r2SCAN run on Fe7Co11 in P4/mmm finished: unit cell volume (Z = 1) = 203.4 Å³
PBE+D4 run on sodium lithium antimonide (NaLi2Sb) in Fm-3m, #225 finished: cell volume = 310.1 Å³, number of atoms in the cell = 16
r2SCAN run on iridium silicide (Ir5Si4) in R-3m, #166 finished: unit-cell volume (hexagonal axes) = 373.1 Å³, number of formula units Z = 3, volume per atom = 13.82 Å³
PET-OMAD-S (machine-learned potential) run on SnGe3Se4 in Cm, #8 finished: unit cell volume (16 atoms) = 370.4 Å³
r2SCAN run on CaSrS2O8 in R-3, #148 finished: volume of the unit cell (hexagonal axes) = 462.7 Å³, number of atoms in the cell = 36
PBEsol run on Ti3Al5 in P4/mmm finished: unit cell volume = 127.0 Å³, number of formula units Z = 1
r2SCAN+rVV10 run on manganese ruthenium gallium antimonide (Mn3RuGaSb5) in Cmmm, #65 finished: volume of the conventional unit cell (Z = 2) = 439.4 Å³
N12 run on LaKSTe in R3m, #160 finished: cell volume (hexagonal axes) = 394.7 Å³, number of atoms in the cell = 12, volume per atom = 32.89 Å³
GFN1-xTB (tight binding) run on CTi3O8 in P3m1, #156 finished: unit cell volume = 213.5 Å³, number of atoms in the cell = 12, volume per atom = 17.79 Å³
MEAM (force field) run on CoNi3Al4 intermetallic in P4/mmm, #123 finished: cell volume V = 95.12 Å³, number of formula units Z = 1, volume per atom = 11.89 Å³
r2SCAN run on titanium manganese germanide (Ti7MnGe4) in C2/m, #12 finished: unit cell volume (24 atoms) = 371.8 Å³, volume per atom = 15.49 Å³
r2SCAN+U run on calcium nickel molybdenum oxide (Ca2NiMoO6) in P2_1/c, #14 finished: volume of the conventional unit cell (Z = 2) = 228.0 Å³, volume per atom = 11.40 Å³
r2SCAN run on PdBe7Ag16Ge8S32 in C2, #5 finished: conventional cell volume (128 atoms) = 2554 Å³, volume per atom = 19.95 Å³
r2SCAN run on Cs3AlBrCl5 in F-43m finished: cell volume V (Z = 8) = 2866 Å³, volume per atom = 35.82 Å³
r2SCAN run on niobium molybdenum oxide (NbMo2O8) in P-3m1, #164 finished: unit cell volume = 177.0 Å³, number of atoms in the cell = 11
HISS run on LuYSbTe in C2/m, #12 finished: volume of the conventional unit cell = 457.4 Å³, number of atoms in the cell = 16